Calculated properties

Q: What does r²SCAN+rVV10 give for the (010) surface of YO(NO3) (space group Pcca) (ending in O over N)?
A: The cleavage energy is 22.8 meV/Å^2 and the direction-averaged surface stress (tensile positive) is 0.7 N/m.